First-principles data

Compound & Space group & Method & Result \\
\hline
tetragonal V$_3$CoNi$_2$ & No. 123 & DFT (r2SCAN) & interband ε2 (0.5 eV) 64; interband ε2 (0.75 eV) 51; interband ε2 (1 eV) 50; interband ε2 (1.25 eV) 43; interband ε2 (1.5 eV) 37; interband ε2 (2 eV) 29 \\
monoclinic YRuIn & No. 11 & DFT (r2SCAN) & electrons per atom (filled shells, Y 4d) 2.0; band centre from the Fermi level (filled shells, Y 4d) -2.16 eV; electrons per atom (filled shells, Ru 4d) 7.6; band centre from the Fermi level (filled shells, Ru 4d) -1.64 eV; electrons per atom (filled shells, In 5s) 1.1; band centre from the Fermi level (filled shells, In 5s) -6.18 eV \\